At the DFT (PBEsol) level, intermetallic MgHfGa$_{2}$ (P4/mmm) shows a resistivity times mean free path, ρλ (mean over directions) of 12.82 10⁻¹⁶ Ω m², a resistivity times mean free path, ρλ (in the basal plane) of 12.96 10⁻¹⁶ Ω m², a resistivity times mean free path, ρλ (along c) of 12.57 10⁻¹⁶ Ω m², a Poisson's ratio (Hill average) of 0.233, a longitudinal speed of sound in a polycrystal of 4.617 km/s and a transverse speed of sound in a polycrystal of 2.723 km/s. According to r2SCAN + SOC, holes in TiAsTe (Immm) (remark: The undoped crystal's own electrons and holes change the coefficient by 10 μV/K or more up to 10²¹ per cm³ at 300 K, up to 10²¹ at 600 K and up to 10²¹ at 900 K, and the second set's often at heavier doping and lower temperature too. Those values, of which some even have their sign reversed, hang on the overlap, and on giving electrons and holes the same relaxation time. r2SCAN can close a real gap. HSE06 gives these bands no gap) has a Seebeck coefficient at 600 K (doping 1e+18 per cm³) of -6 μV/K, a Seebeck coefficient at 600 K (doping 1e+19 per cm³) of -5 μV/K, a Seebeck coefficient at 600 K (doping 1e+20 per cm³) of 2 μV/K and a Seebeck coefficient at 600 K (doping 1e+21 per cm³) of 33 μV/K. According to r2SCAN meta-GGA, strontium oxide (SrO$_{2}$) (Pna2$_{1}$) (lattice fixed to that of CaO$_{2}$) has a mean distance to the nearest neighbour of 1.738 Å and a mean distance from the Sr site to its 8 nearest neighbours of 2.435 Å. At the r2SCAN+rVV10 level, Ga$_{3}$Al$_{2}$P$_{4}$Bi (R3m) shows a calculated band gap of 0.00 eV. At the r2SCAN+U shifted to the HSE06 gap level, cobalt indium tin oxide (CoIn$_{2}$SnO$_{6}$) (R3) shows a calculated onset above band gap of 1.15 eV, an onset of direct absorption at 10 per μm of 4.12 eV, a direct absorption at 589 nm of 0.00 per μm and an efficiency of an ideal solar cell 0.5 μm thick by direct absorption of 3.9 %. According to r2SCAN+rVV10, intermetallic Ag$_{7}$Cu$_{3}$ (110) (P4/mmm) (t$_{film}$ = 4.0 Å) (remark: doubtful: it includes the strain energy of another functional's geometry) has a surface energy of 1.39 J/m2. According to HSE06 + SOC, holes in ScSe2 (C2/m) has a highest power factor over relaxation time (with a coefficient of at least 100 microvolt per K, 600 K) of 15 ×10¹⁰ W/(m K² s). At the r2SCAN+rVV10 with HSE06 band edges level, monolayer WS$_{2}$ stacked on monolayer BiClTe shows an electron barrier from the lower sheet into the upper of 0.631 eV. According to r2SCAN+SOC, intermetallic Mg$_{3}$PtZn$_{2}$ (P4/mmm) has a volume of 16.7 Å³/atom. According to r2SCAN meta-GGA, η-W$_{6}$Fe$_{6}$C has a colour CIELAB (L*) of 81, a colour CIELAB (a*) of 0.00, a colour CIELAB (b*) of 4 and a colour CIELAB (C*) of 4. When Mg(NO3)2 (Pa-3) is measured, the formation enthalpy is -790.7 kJ/mol (298 K). According to r2SCAN meta-GGA, Mg(NO$_{3}$)$_{2}$ (Pca2$_{1}$) has a formation energy of -0.94 eV/atom. At the r2SCAN + SOC level, lanthanum tungsten nitride (La$_{3}$WN$_{5}$) (I4/mcm) (remark: The undoped crystal's own electrons and holes change the coefficient by 10 μV/K or more up to 10¹⁸ per cm³ at 900 K, and the second set's often at heavier doping and lower temperature too. Those values hang on the gap, and on giving electrons and holes the same relaxation time. r2SCAN usually makes a gap too narrow. HSE06 gives these bands a gap of 1.57 eV) shows a undoped conductivity over relaxation time (600 K) of 0.00065 ×10¹⁸ per Ω m s and a undoped conductivity over relaxation time (900 K) of 0.035 ×10¹⁸ per Ω m s. At the DD-RSH-CAM level, tin on the yttrium site (SnY) in cubic Y$_{2}$O$_{3}$ (site 8a: 0 0 0) shows a transition level above valence band (+1/-1) of 5.09 eV, a transition level below conduction band (+1/-1) of 1.96 eV, a transition level above valence band (-1/-2) of 6.34 eV, a transition level below conduction band (-1/-2) of 0.72 eV, a transition level above valence band (-2/-3) of 6.42 eV and a transition level below conduction band (-2/-3) of 0.63 eV. According to r2SCAN+rVV10 and r2SCAN, SrYCuTe2Se (Cmcm) has an electron Frohlich coupling of 1.07, an electron polaron binding of 24 meV, an electron polaron mass of 0.61 m_e, a hole Frohlich coupling of 1.03, a hole polaron binding of 23 meV and a hole polaron mass of 0.53 m_e. According to r2SCAN meta-GGA, the (150) facet of barium magnesium oxide (BaMgO$_{2}$) (Cmcm) has a surface energy of 0.82 J/m2. According to HSE06+D3, PdTeBr$_{2}$ (P$\bar{1}$) (temperature: 300) has a lattice thermal conductivity along c at 300 K by the Boltzmann equation in HSE06 of 1.09 W/(m K). At the r2SCAN meta-GGA level, V3Mn4Ge (Pmmm) shows a magnetic moment of 0.63 μB/atom. According to PET-MAD-S 1.6+D3(BJ) (machine-learned potential), KClF$_{2}$ (C2/m) (remark: doubtful: it relaxed to a cell whose proportions differ from the given one's by over 8%) has a bulk modulus of 20 GPa. Measurements on PbTiO3 (macedonite, P4mm) find a formation enthalpy of -1198.7 kJ/mol (298.15 K). At the r2SCAN+rVV10 level, cubic PbTiO3 (Pm-3m) shows a formation energy of -2.58 eV/atom. According to r2SCAN+rVV10, PaNI (R$\bar{3}$m) has an electron density of states mass of 9.9 m_e, an effective density of conduction states at 300 K of 7.8e+20 per cm³, a distance to the next conduction band of its spin of 0.08 eV, a hole mass of 10 m_e, a hole density of states mass of 20 m_e and an effective density of valence states at 300 K of 2.2e+21 per cm³. According to r2SCAN+DMFT at 600 K with a fixed double counting, intermetallic Sr$_{9}$Ni$_{2}$Pd$_{19}$ (P$\bar{3}$m1) (double counting: fixed, bands: r2scan, kelvin: 600) has a magnetic ions' share of the states at the poorer edge of the gap by DMFT, taken as 0 if there is no gap or a wide band sets it of 0.00 %. At the HSE06 hybrid DFT level, thallium cerium protactinium sulfide (Tl$_{3}$Ce$_{2}$PaS$_{6}$) (C2/m) shows a calculated band gap of 0.00 eV. According to r2SCAN+rVV10, the 121Sb Mössbauer spectrum of Y$_{4}$Sb$_{2}$AsS (P2/m) has a mean isomer shift against InSb of 1.58 mm/s. According to r2SCAN meta-GGA, Ag3Zn2Ga (P-3m1) has a magnetic moment of 0.00 μB/atom. According to r2SCAN+rVV10, WOCl$_{4}$ (I4) (300 K) has a median speed (heat carriers along the worst direction) of 1.1 km/s and a median lifetime (heat carriers along the worst direction) of 8.1 ps. According to r2SCAN meta-GGA, copper zinc silicide (Cu$_{8}$Zn$_{2}$Si) (C2/m) has a unscreened plasma energy of free electrons of 7.39 eV, a least unscreened plasma energy over polarisations of 6.94 eV, a lowest plasmon of 13.91 eV, a plasmonic quality −ε1/ε2 at 633 nm of 2.4, a sunlight absorbed by an opaque piece of 21 % and a daylight through a 10 nm film of 45 %. According to DFT (PBEsol), intermetallic Mn$_{2}$Ir$_{3}$Zn (P4/mmm) (lattice fixed to that of W$_{2}$Ir$_{3}$Zn) has a calculated band gap of 0.00 eV. According to DFT (PBEsol), Cu2NCl (P-6m2) has a density of states within about 0.4 eV of the Fermi level of 0.777 states/eV per atom, a spin polarisation near the Fermi level of 0.57 % and a largest spin moment on one atom of 0.966 μB. At the HSE06 hybrid DFT level, a random alloy of YTi0.125Al0.875O3 (Pnma) shows a calculated band gap of 2.64 eV. At the HSE06 hybrid DFT level, Fe7Si (I4/mmm) shows a calculated band gap of 0.00 eV. According to r2SCAN meta-GGA, Fe$_{5}$Si$_{2}$B (I4/mcm) has a magnetic moment of 0.00 μB/atom. According to r2SCAN meta-GGA, sodium zinc fluoride (NaZnF$_{3}$) (Pnma) has an electron Frohlich coupling of 4.33, an electron polaron binding of 208 meV, an electron polaron mass of 1.4 m_e and a mean longitudinal polar phonon of 45 meV.